DFT results

ordered In0.75Ga0.25Te0.25S0.75 [#6] | PET-MAD-S 1.6 (machine-learned potential) | unit cell volume (8 atoms): 207.8 Å³ | volume per atom: 25.97 Å³
BaCaP2Zn [#36] | PBEsol | unit cell volume: 479.2 Å³ | number of atoms in the cell: 20
CGeSi2 [#156] | PBE | unit cell volume: 64.57 Å³ | number of formula units Z: 1 | volume per atom: 16.14 Å³
Ag5Pt [#123] | PET-MAD-S 1.6 (machine-learned potential) | unit cell volume: 102.1 Å³ | number of formula units Z: 1
GeNi4Si3 [#4] | r2SCAN | unit cell volume: 184.5 Å³ | number of formula units Z: 2
cubic double perovskite barium yttrium niobate | PBE | unit cell volume: 618.5 Å³ | number of atoms in the cell: 40 | volume per atom: 15.46 Å³
GaSc5Te4 [#87] | PET-OMat-S (machine-learned potential) | unit cell volume (Z = 2): 499.5 Å³
CrO5Sr3 [#186] | r²SCAN+U | unit cell volume: 299.9 Å³ | number of atoms in the cell: 18
Fe2SeTe [#187] | MACE-MPA-0 (machine-learned potential) | unit cell volume: 69.64 Å³ | number of formula units Z: 1 | volume per atom: 17.41 Å³
GdPaPt2 [#38] | r2SCAN | unit cell volume: 179.0 Å³ | number of formula units Z: 2 | volume per atom: 22.37 Å³
Mg3Sb2P4 [P-43m] | PBEsol | unit cell volume: 227.8 Å³ | number of atoms in the cell: 9 | volume per atom: 25.31 Å³
AlHKSb [#160] | r2SCAN | unit cell volume (hexagonal axes, 12 atoms): 314.1 Å³
Ti2HfGa5 [I4mm] | r2SCAN | unit cell volume (16 atoms): 261.3 Å³
S2Se2SnV [#164] | HSE06+D3(BJ) | unit cell volume (6 atoms): 124.1 Å³
FeNbTi [#74] | MACE-MPA-0 (machine-learned potential) (remark: doubtful: it relaxed to a cell whose proportions differ from the given one's by over 8%) | unit cell volume (Z = 4): 180.7 Å³
Hf2N2ICl [Pmmn] | r²SCAN+D4 | unit cell volume: 261.2 Å³ | number of atoms in the cell: 12 | volume per atom: 21.77 Å³